First-principles data

Formula, Symmetry, Functional, Unit-cell volume [Å³], Number of atoms in the cell
Li2Ni7O8, "P-3m1, #164", r2SCAN+U, 151.0, 17